barium mercury beryllium fluoride BaHgBe2F8 [C2/m] | hybrid DFT (HSE06) | calculated energy band gap 5.64 eV
InGa6As3Sb4 [R3m] | PET-OMat-S (machine-learned potential) | V/N 28.2 Å^3/atom
intermetallic Ti6Mn5Co [Immm] | r2SCAN + SOC | spin magnetisation 0.27 T
AlBAs2 [R3m] | DFT (r2SCAN) | lowest zone-centre optic mode frequency (negative when imaginary) 96.64 1/cm
RaAl2O(BO3)2 [R32] | DFT (r2SCAN) | effective mass of holes in the a–b plane 1.6 m_0
SrNi2GeP [I4mm] | DFT (r2SCAN) | absolute value of the nuclear quadrupole coupling constant of nickel 5.95 MHz | max. NQR freq. (Ni) 3.21 MHz | main component V_zz of the EFG tensor at Ge 10.7 ×10²¹ V/m² | EFG asymmetry (Ge) 0.00 | absolute value of the nuclear quadrupole coupling constant of germanium 50.6 MHz | max. NQR freq. (Ge) 8.43 MHz
POI3 [Pmn21] | PET-MAD-S 1.6+D3(BJ) (machine-learned potential) | V/N 36.8 Å^3/atom
1T-SiTe2 | r2SCAN+D4 | D_calc 5.58 g/cm3 | Fermi-level density of states 0.49 per eV per atom; vs measured: SiTe2 (phase not stated): density = 4.39 g/cm³
rubidium calcium bromide Rb2CaBr4 [C2/m], (001) surface plane, 8.1 Å film | r2SCAN+rVV10+SOC (remark: doubtful: it includes the strain energy of another functional's geometry) | surface formation energy 0.23 J m-2
cesium erbium cadmium telluride CsErCdTe3 [Cmcm], In_Cd | r2SCAN+rVV10 with HSE06 band edges | number of unpaired spins in charge state +1 0.00 | number of unpaired spins in charge state 0 1 | number of unpaired spins in charge state -1 0.00
intermetallic Sc4Ir2Zn [R-3m], 193Ir Mössbauer spectrum | DFT (r2SCAN) | isomer shift at Ir nuclei with respect to a metallic Ir absorber 2.43 mm/s
barium calcium gallium oxide BaCaGa4O8 [Imm2] | HSEsol | net spin moment 0.00 μ_B/atom